{"compound": "ordered Hf0.25Ti0.75O2", "space_group": "No. 2", "method": "r²SCAN", "hole Fröhlich polaron binding energy [meV]": 230, "Fröhlich polaron binding energy Ep (electron) [meV]": 469}
{"compound": "AgZn2AlS4", "space_group": "I-42m", "method": "r²SCAN", "hole Fröhlich polaron binding energy [meV]": 53, "Fröhlich polaron binding energy Ep (electron) [meV]": 23}
{"compound": "HfAuIn", "space_group": "No. 216", "method": "r²SCAN", "hole Fröhlich polaron binding energy [meV]": 5, "Fröhlich polaron binding energy Ep (electron) [meV]": 3}